Calculated properties

Task: estimate the r2SCAN result for ZrMnCu4 in F-43m.
Answer: Zr-site V_zz 0.00 ×10²¹ V/m², Mn-site V_zz 0.00 ×10²¹ V/m², Cu-site V_zz -3.91 ×10²¹ V/m², quadrupole asymmetry parameter for copper 0.00, Cu quadrupolar coupling magnitude 20.8 MHz and highest zero-field quadrupole resonance frequency of the Cu nuclei 10.4 MHz

Task: estimate the r2SCAN result for CaCo₂SbN in No. 63.
Answer: elastic constant C44 51.2 GPa, elastic constant C55 53.4 GPa and elastic constant C66 34.8 GPa

Task: estimate the r2SCAN+U result for Ba₄Cu₃SnO₉ in No. 223.
Answer: convex hull distance ΔE_hull 35 meV atom⁻¹, density ρ 6.53 g/cc and formation energy per atom including spin-orbit coupling -2.070 eV per atom

Task: estimate the r2SCAN result for NbPt₁₂Ga₃ in No. 123.
Answer: d_NN(Pt–Ga) 2.69 angstrom, d_NN(Nb–Pt) 2.76 angstrom and smallest platinum–platinum separation d_min 2.76 angstrom

Task: estimate the r2SCAN+rVV10 result for Ga₅As₃S₃ in No. 8.
Answer: density ρ 4.56 g/cc, formation energy ΔE_cp relative to the most competing phases 23 meV atom⁻¹ and cohesive energy 3.64 eV per atom

Q: What does r2SCAN give for Ba3Sr3As2PBr3 in Cm?
A: The cell parameter a is 8.030 angstrom, the lattice constant b is 13.91 angstrom, the cell parameter along the c axis is 8.108 angstrom, the density ρ is 4.256 g/cc, the ⟨d_NN⟩ is 3.167 angstrom and the interaxial angle β in the conventional cell is 109.3 °.

Q: What does HSE06 give for Cs2TiBr5I in I4mm (-1% biaxial strain in the (110) plane)?
A: The volume is 37.9 A^3/atom.

Task: estimate the r2SCAN result for ScSi₄B₁₈C in No. 12.
Answer: lattice vibrational free energy at 50 K 117 meV atom⁻¹, lattice vibrational free energy at 100 K 117 meV atom⁻¹, lattice vibrational free energy at 200 K 114 meV atom⁻¹, lattice vibrational free energy at 298 K 108 meV atom⁻¹, lattice vibrational free energy at 600 K 63 meV atom⁻¹ and lattice vibrational free energy at 1000 K -45 meV atom⁻¹

Task: estimate the r2SCAN result for LaMnN3 in C2/m.
Answer: formation enthalpy -0.85 eV per atom

Task: estimate the HSE06 result for a K₂Y₄Cu₄Se₉(100) slab in No. 12 (terminated by a half layer of Se, with K beneath, from the bulk band edges).
Answer: valence band maximum below the vacuum level 4.71 eV

Q: What does r2SCAN and r2SCAN+rVV10 give for Cd₄TeSe₂S in No. 121?
A: The ε(0) is 10.0.

Task: estimate the r2SCAN result for Ca₃Ni₄Ga₂ in No. 12.
Answer: Bader volume averaged over Ca sites 14.6 Å3, Bader volume averaged over Ni sites 20.0 Å3 and Bader volume averaged over Ga sites 21.2 Å3